Computed values

When chenite Pb$_4$Cu(SO$_4$)$_2$(OH)$_6$ is calculated with r2SCAN, the F$_{vib}$(50 K) is 122 meV atom⁻¹, the F$_{vib}$(100 K) is 120 meV atom⁻¹, the F$_{vib}$(200 K) is 108 meV atom⁻¹, the F$_{vib}$(298 K) is 89 meV atom⁻¹, the F$_{vib}$(600 K) is 2 meV atom⁻¹ and the F$_{vib}$(1000 K) is -162 meV atom⁻¹. When Na$_5$Er$_4$Si$_4$O$_{16}$F [I$\bar{4}$] is calculated with r2SCAN, the F$_{vib}$(50 K) is 73 meV atom⁻¹, the F$_{vib}$(100 K) is 71 meV atom⁻¹, the F$_{vib}$(200 K) is 61 meV atom⁻¹, the F$_{vib}$(298 K) is 45 meV atom⁻¹, the F$_{vib}$(600 K) is -42 meV atom⁻¹ and the F$_{vib}$(1000 K) is -211 meV atom⁻¹. We ran r2SCAN on HfZr3C4 [Pm-3m] and found that its F$_{vib}$(50 K) is 69 meV atom⁻¹, its F$_{vib}$(100 K) is 68 meV atom⁻¹, its F$_{vib}$(200 K) is 60 meV atom⁻¹, its F$_{vib}$(298 K) is 46 meV atom⁻¹, its F$_{vib}$(600 K) is -35 meV atom⁻¹ and its F$_{vib}$(1000 K) is -197 meV atom⁻¹. When SrAl$_2$Sb$_2$O$_7$ [R32] is calculated with r2SCAN, the F$_{vib}$(50 K) is 70 meV atom⁻¹, the F$_{vib}$(100 K) is 68 meV atom⁻¹, the F$_{vib}$(200 K) is 57 meV atom⁻¹, the F$_{vib}$(298 K) is 38 meV atom⁻¹, the F$_{vib}$(600 K) is -54 meV atom⁻¹ and the F$_{vib}$(1000 K) is -229 meV atom⁻¹. We ran r2SCAN on ordered Sr$_{0.5}$Ca$_{0.5}$N$_2$ [C2] and found that its F$_{vib}$(50 K) is 68 meV atom⁻¹, its F$_{vib}$(100 K) is 66 meV atom⁻¹, its F$_{vib}$(200 K) is 55 meV atom⁻¹, its F$_{vib}$(298 K) is 36 meV atom⁻¹, its F$_{vib}$(600 K) is -61 meV atom⁻¹ and its F$_{vib}$(1000 K) is -244 meV atom⁻¹. We ran r2SCAN+U on InCrVF$_6$ [P312] and found that its F$_{vib}$(50 K) is 49 meV atom⁻¹, its F$_{vib}$(100 K) is 45 meV atom⁻¹, its F$_{vib}$(200 K) is 30 meV atom⁻¹, its F$_{vib}$(298 K) is 6 meV atom⁻¹, its F$_{vib}$(600 K) is -107 meV atom⁻¹ and its F$_{vib}$(1000 K) is -314 meV atom⁻¹. When SrCoF$_5$ [C2/c] is calculated with r2SCAN+U, the F$_{vib}$(50 K) is 47 meV atom⁻¹, the F$_{vib}$(100 K) is 44 meV atom⁻¹, the F$_{vib}$(200 K) is 29 meV atom⁻¹, the F$_{vib}$(298 K) is 5 meV atom⁻¹, the F$_{vib}$(600 K) is -108 meV atom⁻¹ and the F$_{vib}$(1000 K) is -315 meV atom⁻¹. We ran r2SCAN on Y$_2$Ti$_2$O$_5$S$_2$ [I4/mmm] and found that its F$_{vib}$(50 K) is 59 meV atom⁻¹, its F$_{vib}$(100 K) is 58 meV atom⁻¹, its F$_{vib}$(200 K) is 48 meV atom⁻¹, its F$_{vib}$(298 K) is 30 meV atom⁻¹, its F$_{vib}$(600 K) is -61 meV atom⁻¹ and its F$_{vib}$(1000 K) is -240 meV atom⁻¹. We ran r2SCAN on F6 Ru1 Sr1 [P$\bar{1}$, no. 2] and found that its F$_{vib}$(50 K) is 51 meV atom⁻¹, its F$_{vib}$(100 K) is 49 meV atom⁻¹, its F$_{vib}$(200 K) is 35 meV atom⁻¹, its F$_{vib}$(298 K) is 12 meV atom⁻¹, its F$_{vib}$(600 K) is -96 meV atom⁻¹ and its F$_{vib}$(1000 K) is -296 meV atom⁻¹. When MgHfN$_2$ [Pnma] is calculated with r2SCAN, the F$_{vib}$(50 K) is 71 meV atom⁻¹, the F$_{vib}$(100 K) is 70 meV atom⁻¹, the F$_{vib}$(200 K) is 62 meV atom⁻¹, the F$_{vib}$(298 K) is 48 meV atom⁻¹, the F$_{vib}$(600 K) is -32 meV atom⁻¹ and the F$_{vib}$(1000 K) is -192 meV atom⁻¹. We ran r2SCAN+rVV10 on In3AsS3 [Cm] and found that its F$_{vib}$(50 K) is 32 meV atom⁻¹, its F$_{vib}$(100 K) is 26 meV atom⁻¹, its F$_{vib}$(298 K) is -28 meV atom⁻¹, its F$_{vib}$(600 K) is -170 meV atom⁻¹ and its F$_{vib}$(1000 K) is -417 meV atom⁻¹. We ran r2SCAN+rVV10 on GeSe$_2$ [Ibam] and found that its F$_{vib}$(50 K) is 28 meV atom⁻¹, its F$_{vib}$(100 K) is 21 meV atom⁻¹, its F$_{vib}$(200 K) is -3 meV atom⁻¹, its F$_{vib}$(298 K) is -39 meV atom⁻¹, its F$_{vib}$(600 K) is -191 meV atom⁻¹ and its F$_{vib}$(1000 K) is -451 meV atom⁻¹. When Tl$_2$BeBr$_4$ [P2$_1$/m] is calculated with r2SCAN+rVV10, the F$_{vib}$(50 K) is 21 meV atom⁻¹, the F$_{vib}$(100 K) is 11 meV atom⁻¹, the F$_{vib}$(200 K) is -23 meV atom⁻¹, the F$_{vib}$(298 K) is -69 meV atom⁻¹, the F$_{vib}$(600 K) is -251 meV atom⁻¹ and the F$_{vib}$(1000 K) is -552 meV atom⁻¹. We ran r2SCAN on CrB4 [Pnnm] and found that its F$_{vib}$(50 K) is 109 meV atom⁻¹, its F$_{vib}$(100 K) is 108 meV atom⁻¹, its F$_{vib}$(200 K) is 107 meV atom⁻¹, its F$_{vib}$(298 K) is 101 meV atom⁻¹, its F$_{vib}$(600 K) is 56 meV atom⁻¹ and its F$_{vib}$(1000 K) is -54 meV atom⁻¹. When rocksalt RbI [Fm$\bar{3}$m] is calculated with r2SCAN+rVV10, the F$_{vib}$(50 K) is 8 meV atom⁻¹, the F$_{vib}$(100 K) is -4 meV atom⁻¹, the F$_{vib}$(200 K) is -46 meV atom⁻¹, the F$_{vib}$(298 K) is -100 meV atom⁻¹, the F$_{vib}$(600 K) is -309 meV atom⁻¹ and the F$_{vib}$(1000 K) is -648 meV atom⁻¹. We ran r2SCAN+U+rVV10 on MnS2O6F2 [P-3] and found that its F$_{vib}$(50 K) is 90 meV atom⁻¹, its F$_{vib}$(100 K) is 88 meV atom⁻¹, its F$_{vib}$(200 K) is 77 meV atom⁻¹, its F$_{vib}$(298 K) is 59 meV atom⁻¹, its F$_{vib}$(600 K) is -27 meV atom⁻¹ and its F$_{vib}$(1000 K) is -193 meV atom⁻¹.